compound; symmetry; case; lab value; functional; remark; result
tetragonal PtInGe (102) surface; P4/nmm, #129; -; -; r²SCAN+rVV10; -; E_vac − EF 4.66 eV
orthorhombic Ca₂MgBi₂; Cmc2₁, #36; -; -; r²SCAN+rVV10; -; calculated bandgap 0.60 eV
Na3PrTb2Te6; C2/m; -; -; r²SCAN+rVV10; -; "hole eff. mass (a direction) 0.41 mₑ; hole effective mass along the b axis 0.41 mₑ; hole effective mass perpendicular to the ab plane 2.0 mₑ"
tetragonal NaInSe₂; I4₁/amd, #141; -; -; r²SCAN+rVV10; -; net magnetization 0.00 μB per atom
CdSnSbAs; Cc; -; -; r²SCAN+SOC; The undoped crystal's own electrons and holes change the coefficient by 10 μV/K or more up to 10¹⁹ per cm³ at 300 K, up to 10¹⁹ at 600 K and up to 10²⁰ at 900 K, and the second set's often at heavier doping and lower temperature too. Those values, of which some even have their sign reversed, hang on the gap, and on giving electrons and holes the same relaxation time. r2SCAN usually makes a gap too narrow. HSE06 gives these bands a gap of 0.09 eV; "intrinsic Seebeck coefficient at 300 K -74 μV/K; intrinsic Seebeck coefficient at 600 K -59 μV/K; intrinsic Seebeck coefficient at 900 K -58 μV/K"
tetragonal LaPt₂Ni; P4/mmm, #123; -; -; r²SCAN+SOC; -; electronic DOS in a window of about ±0.2 eV centered on the Fermi energy 0.768 states/eV per atom
monoclinic ZrCl₄; P2/c, #13; -; formation enthalpy = -981 kJ/mol (298 K); PET-MAD (a learned potential that was trained on r²SCAN), at its own relaxed structure and not DFT's; -; E_f -2.11 eV atom⁻¹
C26H26S2; P-1; at 4 GPa; -; SevenNet-0+D3(BJ) (machine-learned potential); -; lowest q = 0 optical phonon frequency ν_opt (minus sign if imaginary) 84.01 cm-1
rhombohedral SrSiF₆; R-3m, #166; conduction electrons; -; HSE06+SOC; -; "peak τ-scaled power factor σS²/τ at 300 K 3.0 ×10¹⁰ W/(m K² s); peak τ-scaled power factor σS²/τ at 600 K 8.3 ×10¹⁰ W/(m K² s); peak τ-scaled power factor σS²/τ at 900 K 15 ×10¹⁰ W/(m K² s)"
orthorhombic Sr₂Gd₂O₅; Pbam, #55; -; -; r2SCAN meta-GGA; -; E_f -3.35 eV atom⁻¹
monoclinic MoO₂(010)/TiO₂(100) [P4₂/mnm]; -; -; -; r²SCAN+rVV10; this method failed a lab check: work of separation; interface separation energy 2.05 J/m^2
In2GaAs2Sb; P3m1; +1.6% uniaxial strain along [0001]; -; HSE06 hybrid DFT; -; calculated bandgap 0.00 eV